Within HSE06 + spin-orbit coupling, holes in Wadsley–Roth Nb12WO33 (remark: The holes are so heavy that they may hop rather than move in bands, which the calculation assumes) is found to have a thermoelectric power at 600 K and a carrier density of 1e+18 cm⁻³ of 772 uV/K, a thermoelectric power at 600 K and a carrier density of 1e+19 cm⁻³ of 574 uV/K, a thermoelectric power at 600 K and a carrier density of 1e+20 cm⁻³ of 376 uV/K and a thermoelectric power at 600 K and a carrier density of 1e+21 cm⁻³ of 186 uV/K. Within r2SCAN, La2Mg3Ni2Ga (Cm, monoclinic) is found to have a K_0 of 60 GPa. Within r2SCAN, Sc2Pt3CuSi4 (P-4m2, tetragonal) is found to have a real dielectric function ε_1(633 nm) of 0.21 and an ε″(633 nm) of 11. Within r2SCAN, BaCuAuGe2 (I-4m2, tetragonal) is found to have an unscreened Drude plasma energy of 5.14 eV, a smallest principal value of unscreened ħω_p of 4.83 eV, a lowest plasmon energy of 12.61 eV, a solar absorptance of an opaque sample of 47 %, a light transmittance τ_v of a 10 nm layer of 32 % and a spectral width of the hyperbolic regime of 0.00 eV.